Computed values

Compound	Space group	Case	Method	Remark	Result
trigonal Mg₄HfIn₇	P3̄m1, No. 164	-	r2SCAN meta-GGA	-	volume 23.3 Å³ per atom
triclinic C₉H₁₀ClCuNO₃P	P1̄, No. 2	-	r2SCAN+rVV10	-	electrons per atom (filled shells, N 2p) 3.7; band centre from the valence band top (filled shells, N 2p) -5.04 eV; electrons per atom (filled shells, H 1s) 0.6; band centre from the valence band top (filled shells, H 1s) -6.15 eV; electrons per atom (filled shells, Cu 3d) 9.7; band centre from the valence band top (filled shells, Cu 3d) -1.05 eV
cubic Li₆VAt₈	Fm3̄m, No. 225	-	r2SCAN+rVV10	-	energy above hull 5 meV/atom; density 6.41 g/cm³; formation energy with spin-orbit coupling -0.906 eV/atom
tetragonal CaHfRh₄Si₄	P4/mmm, No. 123	-	r2SCAN meta-GGA	-	resistivity times mean free path along worst axis 39.7 ×10⁻¹⁶ Ω m²
orthorhombic Ta₄NbW₃	Pmmm, No. 47	-	r2SCAN meta-GGA	-	bulk modulus 238 GPa
monoclinic strontium pyroniobate (Sr₂Nb₂O₇)	C2/m, No. 12	-	r2SCAN meta-GGA	-	hole mass (at 35° from the normal to the ab plane) 1.5 m_e; hole mass (at 35° from a) 3.8 m_e; hole mass (along b) 4.2 m_e
cubic TiRhAs	F4̄3m, No. 216	-	r2SCAN meta-GGA	without LO-TO splitting	highest zone-center phonon 254 cm⁻¹
cubic rubidium calcium hydride (RbCaH₃)	Pm3̄m, No. 221	-	G0W0+BSE	-	binding energy of the lowest direct exciton 0.667 eV; energy of the lowest bright exciton 5.261 eV; refractive index at 589 nm with excitons 1.816
tetragonal CdZnF₄	I4₁/a, No. 88	-	r2SCAN meta-GGA	-	field gradient Vzz (F) 6.14 ×10²¹ V/m²; field gradient's asymmetry (F) 0.87
tetragonal Zr₃GeO₈	I4̄2m, No. 121	-	r2SCAN meta-GGA	-	thermal pressure at 300 K (a) 4.0 MPa/K; thermal pressure at 300 K (b) 4.0 MPa/K; thermal pressure at 300 K (c) 4.1 MPa/K
SrCa2O3	P-3m1	holes	HSE06 with spin–orbit coupling	-	highest power factor over relaxation time (600 K) 51 ×10¹⁰ W/(m K² s); highest power factor over relaxation time (900 K) 75 ×10¹⁰ W/(m K² s)
triclinic CaLaFeVO₆	P1, No. 1	-	r2SCAN+U	-	volume 11.5 Å³ per atom